Simulation summary

formula; space group; functional; result
ilmenite NaSbO3; R-3; DFT-PBE; "volume of the conventional unit cell (hexagonal axes) 408.4 Å³; number of atoms in the cell 30"
orthorhombic BeMgSi2N4; Pmn2_1; DFT-r2SCAN; "volume of the conventional unit cell 150.2 Å³; number of atoms in the cell 16; volume per atom 9.390 Å³"
rhombohedral Zn2SeTe; R3m; DFT (LDA); "volume of the conventional unit cell (hexagonal axes) 288.8 Å³; number of formula units Z 3; volume per atom 24.07 Å³"
tetragonal CaK2I4; I4/mmm; PET-MAD-S 1.6+D3(BJ) (machine-learned potential); "volume of the conventional unit cell 642.1 Å³; number of formula units Z 2; volume per atom 45.86 Å³"
cubic MnNiO3; Pm-3m; DFT-r2SCAN; volume of the conventional unit cell (Z = 1) 48.55 Å³
CsPbI3; Amm2; DFT-PBEsol; "volume of the conventional unit cell 943.0 Å³; number of atoms in the cell 20"
tetragonal In2SrSe4; I422; DFT-r2SCAN; volume of the conventional unit cell (14 atoms) 415.3 Å³
hexagonal AlBAs2; P-6m2; DFT (LDA); volume of the conventional unit cell (Z = 1) 85.31 Å³
tetragonal In4AsP2N; P-42m; DFT (LDA); volume of the conventional unit cell (Z = 1) 182.1 Å³
cubic GaMo4Te4Se4; F-43m; DFT-PBEsol; "volume of the conventional unit cell 1188 Å³; number of formula units Z 4"
PbSnSe2; R-3m; PET-OMat-S (machine-learned potential); volume of the conventional unit cell (hexagonal axes, 24 atoms) 693.3 Å³
hexagonal NiIrRu2; P-6m2; DFT (LDA); "volume of the conventional unit cell 50.69 Å³; number of formula units Z 1; volume per atom 12.67 Å³"